| Compound | Space group | Method | Remark | Total spin moment per formula unit [μB] |
|---|---|---|---|---|
| Fe2RhCoAl4 | P4/mmm | DFT-LDA | another spin order may be lower | 0.95 |